When MgScTiCSn (Pmmm) is calculated with hybrid DFT (HSE06), the conventional cell volume (5 atoms) is 83.43 Å³.

When Zr3Pt3ZnAl2 (Amm2) is calculated with PET-OMat-S (machine-learned potential), the conventional cell volume is 321.2 Å³ and the number of formula units Z is 2.

When MoGa (I4_1/amd) is calculated with r2SCAN-L, the conventional cell volume is 246.9 Å³ and the number of atoms in the cell is 16.

When MoNbO4 (Cmmm) is calculated with PBEsol+U, the conventional cell volume (12 atoms) is 136.1 Å³ and the volume per atom is 11.34 Å³.

We ran SevenNet-0 (machine-learned potential) on Ru (Fm-3m) and found that its conventional cell volume is 55.78 Å³ and its number of atoms in the cell is 4.

We ran DFT (PBE) on LaYAl2O6 (P4/mmm) and found that its conventional cell volume (10 atoms) is 106.5 Å³.

We ran DFT (r2SCAN) on KHgSbSe3 (P2_13) and found that its conventional cell volume (Z = 4) is 907.4 Å³ and its volume per atom is 37.81 Å³.

When CsIF6 (R-3m) is calculated with DFT (PBEsol), the conventional cell volume (hexagonal axes, 24 atoms) is 484.5 Å³.

When ScRbO2 (P6_3/mmc) is calculated with optB88-vdW, the conventional cell volume (Z = 2) is 133.3 Å³.

When Mg2HgN2 (C2/m) is calculated with SevenNet-l3i5 (machine-learned potential), the conventional cell volume (20 atoms) is 307.5 Å³.

We ran SevenNet-l3i5+D3(BJ) (machine-learned potential) on HgCd7S6Se2 (Cm) and found that its conventional cell volume is 839.9 Å³ and its number of formula units Z is 2.

When LuZn2GaO5 (P6_3/mmc) is calculated with DFT (r2SCAN), the conventional cell volume (18 atoms) is 215.5 Å³ and the volume per atom is 11.97 Å³.